HSE06+SOC run on InPO4·H2O (space group P-1), electrons finished: thermopower at 300 K for a doping level of 1e+18 cm⁻³ = -394 μV/K, thermopower at 300 K for a doping level of 1e+19 cm⁻³ = -204 μV/K, thermopower at 300 K for a doping level of 1e+20 cm⁻³ = -64 μV/K
r2SCAN meta-GGA run on GaAs, C_As–Mg_Ga complex finished: association energy (isolated defects minus complex) for (C_As–Mg_Ga)^{2-} formed from C_As^{-} + Mg_Ga^{-} = -0.11 eV
r2SCAN meta-GGA run on KBa2AcO4 (space group P2/m) finished: ΔE_hull = 61 meV per atom, cohesion energy = 5.18 eV/atom, density = 6.18 g/cm^3, DFT+SOC formation energy = -2.706 eV/atom
r²SCAN with HSE06 band edges run on triclinic Ba3Nb2O18P4 (space group P-1, no. 2), C_O defect, site multiplicity 2, Wyckoff letter i, coordinates 0.05, 0.19, 0.22 (remark: further charges may be stable) finished: ε(4+/2+) − Ev = 2.11 eV, Ec − ε(4+/2+) = 2.79 eV, ε(2+/+) − Ev = 2.74 eV, Ec − ε(2+/+) = 2.15 eV, ε(+/-) − Ev = 3.21 eV, Ec − ε(+/-) = 1.69 eV
r²SCAN+rVV10 run on amorphous 66.7TiO2-24GeO2-9.3Nb2O5 (mol%) (remark: a learned potential made the glass) finished: density = 4.06 g/cm^3
r²SCAN+rVV10 shifted to the HSE06 gap run on Cs3RbCd2Br8 (space group P-3m1) finished: photon energy hν at the 1 per micron onset of direct absorption = 4.70 eV, calculated E_onset − Eg = 0.02 eV, photon energy hν at the 10 per micron onset of direct absorption = 5.41 eV, direct absorption coefficient at 589 nm = 0.00 per μm, ideal solar cell efficiency for a 0.5 μm thick absorber with direct absorption only = 0.0 %
GGA-PBEsol run on tetragonal SnErO (space group P4/nmm, no. 129) finished: density = 8.425 g/cm^3, avg. NN distance rNN = 2.488 Å, lattice parameter a = 3.929 Å, c-axis lattice parameter = 7.712 Å, mean bond length between the Er site and its 4 nearest neighbours = 2.215 Å
r2SCAN meta-GGA run on monoclinic Ag2La4S (space group C2/m, no. 12) finished: Vzz at the Ag nucleus = -7.49 ×10²¹ V/m²
r²SCAN+U run on trigonal CoSb2O6 (space group P-31m, no. 162), absolute temperature 300 K finished: κL ∥ a (within one 100 nm grain) = 8.1 W/(m K), single-grain lattice thermal conductivity κl (b axis, 100 nm grain) = 8.1 W/(m K), intragrain lattice thermal conductivity along c for a grain size of 100 nm = 6.1 W/(m K)
r2SCAN meta-GGA run on KAsO2 (space group Pbcm) finished: % change in a per 1% change in cell volume = 0.65, percent change in lattice parameter b per 1% change in volume = 0.22, percentage change in lattice constant c for a volume change of 1% = 0.14
r2SCAN meta-GGA run on HfTiMn (space group Imma) finished: total magnon bandwidth W_mag = 189 meV
r²SCAN+D4 run on monoclinic CaSrBaS3 (space group C2/m, no. 12) finished: volume per atom = 27.6 Å^3/atom
HSE06 hybrid DFT run on monoclinic Al3InMg2Te4Se4 (space group P2, no. 3) finished: calculated electronic band gap = 2.43 eV
MACE-MPA-0 (machine-learned potential) run on cubic Al4Co8ScZr3 (space group Pm-3m, no. 221) finished: bulk elastic modulus = 159 GPa
r2SCAN meta-GGA run on V2Mn (space group I4/mmm) finished: electronic DOS at the Fermi energy = 0.49 per eV per atom
r²SCAN+rVV10 run on monoclinic C6H16MgO8 (space group P2_1/c, no. 14) finished: ΔE_hull = 50 meV per atom, cohesion energy = 4.39 eV/atom, density = 1.54 g/cm^3
r2SCAN meta-GGA run on Zr4CuGe (space group I422) finished: electronic DOS at the Fermi energy = 1.22 per eV per atom
WC run on tetragonal FeLiSe2 (space group I4_1/amd, no. 141) finished: calculated electronic band gap = 0.00 eV
N12-SX run on cubic AgPt4Sr (space group F-43m, no. 216), with the lattice vectors of CaPt4Ag finished: density of states within about 0.2 eV of the Fermi energy = 0.390 states/eV per atom
GGA-PBEsol run on trigonal ZrTlCsF6 (space group P312, no. 149) (remark: without LO-TO splitting) finished: highest-frequency Γ mode without LO–TO splitting = 555 cm-1
r2SCAN meta-GGA run on ordered inverse spinel TiZn2O4 finished: Pugh's ratio B/G = 2.73, speed of longitudinal sound waves = 7.07 km/s, S-wave velocity VS = 3.50 km/s, average speed of sound = 3.93 km/s, Debye temperature TD = 530 K, minimum lattice contribution to the thermal conductivity = 1.6 W/(m K)
r2SCAN meta-GGA run on ScCoPdIn (space group F-43m) finished: Drude plasma energy ħΩ_p = 3.97 eV, √⟨v_F²⟩ = 5.47 ×10⁵ m/s, resistivity–mean free path product (ρλ) = 17.6 ×10⁻¹⁶ Ω m²
r2SCAN meta-GGA run on Al4TiO8 (space group C2/m) finished: lattice thermal conductivity along the a axis at 300 K from the Boltzmann transport equation with r2SCAN = 10.81 W/(m K), b-axis lattice thermal conductivity at 300 K from the Boltzmann transport equation with r2SCAN = 30.54 W/(m K), phonon thermal conductivity along the c axis at 300 K from r2SCAN Boltzmann transport calculations = 14.16 W/(m K), r2SCAN BTE mean free path Λ50 at 50% thermal conductivity accumulation at 300 K = 33.5 nm, isotopically pure average lattice thermal conductivity at 300 K (r2SCAN, BTE) = 18.87 W/(m K), proportion of heat-carrying phonon scattering due to four-phonon interactions in an r2SCAN BTE calculation at 300 K = 6.0 %
r²SCAN+rVV10 run on monoclinic In3YSe6 (space group P2_1/m, no. 11) finished: volume per atom = 24.7 Å^3/atom
HSE06 hybrid DFT run on FeTiF6 (space group P-1) finished: calculated minimum direct energy gap = 2.23 eV
r2SCAN meta-GGA run on trigonal Sn6PdBa2 (space group P-3m1, no. 164) finished: formation energy per atom = -0.56 eV/atom
r2SCAN meta-GGA run on tetragonal InBa5 (space group P4/mmm, no. 123), +2.4% (100) biaxial strain finished: volume per atom = 59.7 Å^3/atom
r²SCAN+rVV10 run on Os(0001) on WC-ended W2C(110) (ζ-Fe2N structure) finished: W_sep = 5.00 J/m^2, metal–substrate work of adhesion Wa (not exceeding 2σ_metal) = 5.00 J/m^2, equilibrium contact angle = 68.1 degrees, film–substrate separation = 1.31 Å
r²SCAN+U run on Ca2BeMnO5 (space group Cmc21) finished: Mn local moment = 2.61 μ_B
r²SCAN+rVV10 run on tetragonal Zn4Sb2Te3 (space group I4_1/amd, no. 141) finished: calculated electronic band gap = 0.00 eV
a learned potential run on a-Ge36Se64 finished: density = 4.139 g/cm^3, number density (ρN) = 32.502 atoms/nm³, ⟨r⟩ = 2.718
r2SCAN meta-GGA run on cubic RbF (space group Pm-3m, no. 221) finished: ΔE_hull = 52 meV per atom, cohesion energy = 3.63 eV/atom, density = 4.51 g/cm^3 [experiment: RbF (Fm-3m): cohesive energy = 3.55 eV per atom; RbF (NaCl structure, Fm-3m): density = 3.844 g/cm³ (298 K, X-ray density, X-ray diffraction)]